DFT results

According to r2SCAN, Y₃Pd₃Ga₈ (No. 71) has an unscreened Drude plasma frequency ħω_p of 3.17 eV, a smallest eigenvalue of the unscreened plasma frequency tensor of 2.84 eV, a lowest plasmon energy of 14.24 eV, a solar absorptance αs (opaque) of 42 %, a visible light transmittance of a 10 nm film of 18 % and a spectral width of the hyperbolic regime of 0.00 eV.
According to r2SCAN, Pd8AlTe2 (C2/m) has an unscreened Drude plasma frequency ħω_p of 3.64 eV, a smallest eigenvalue of the unscreened plasma frequency tensor of 3.14 eV, a −Re(ε)/Im(ε) at a wavelength of 633 nm of 0.18, a solar absorptance αs (opaque) of 41 %, a visible light transmittance of a 10 nm film of 28 % and a spectral width of the hyperbolic regime of 0.00 eV.
According to r2SCAN, ScZrZn₂ (No. 123) has an unscreened Drude plasma frequency ħω_p of 3.38 eV, a smallest eigenvalue of the unscreened plasma frequency tensor of 3.04 eV, a lowest plasmon energy of 14.38 eV, a solar absorptance αs (opaque) of 48 %, a visible light transmittance of a 10 nm film of 22 % and a spectral width of the hyperbolic regime of 0.00 eV.
According to r2SCAN, Y₄Ag₃Ga (No. 166) has an unscreened Drude plasma frequency ħω_p of 3.88 eV, a lowest plasmon energy of 11.83 eV, a −Re(ε)/Im(ε) at a wavelength of 633 nm of 0.07, a solar absorptance αs (opaque) of 46 %, a visible light transmittance of a 10 nm film of 38 % and a spectral width of the hyperbolic regime of 0.00 eV.